First-principles data

Measurements on I (Cmce) find a cohesive energy of 1.11 eV per atom (0 K). Measurements on I2 (rhombic, Cmce) find a density of 4.93 g/cm³. We ran r2SCAN+rVV10 on I (elemental iodine) [#71] and found that its cohesive energy is 1.37 eV/atom, its states at Fermi level is 0.47 per eV per atom, its unenhanced Sommerfeld coefficient is 1.34 ×10⁻⁴ k_B/K per atom, its density is 5.24 g/cm³ and its formation energy with spin-orbit coupling is 0.067 eV/atom.

We ran PBEsol+DMFT on TaVSi6C8 [#6] (uniaxial strain ∥ [100]: -3%) and found that its electronic heat capacity coefficient γ is 22.42 mJ/(mol K²).

We ran r2SCAN meta-GGA on Nb2MnPd9 [P4/mmm] and found that its energy above hull is 22 meV/atom, its cohesive energy is 4.84 eV/atom, its states at Fermi level is 0.24 per eV per atom, its unenhanced Sommerfeld coefficient is 6.7 mJ/(mol K²) and its density is 10.92 g/cm³.

We ran r2SCAN meta-GGA on Ti6MoSb2 [#189] and found that its energy above hull is 105 meV/atom, its cohesive energy is 4.62 eV/atom, its states at Fermi level is 0.82 per eV per atom, its unenhanced Sommerfeld coefficient is 17.28 mJ/(mol K²), its density is 6.37 g/cm³ and its formation energy with spin-orbit coupling is -0.306 eV/atom.